Crystal  Symmetry  Theory  Energy above hull [meV/atom]  States at Fermi level [per eV per atom]  Unenhanced Sommerfeld coefficient [mJ/(mol K²)]  Density [g/cm³]
orthorhombic TmNiGe2  Cmcm  r²SCAN  14  0.36  3.40  9.07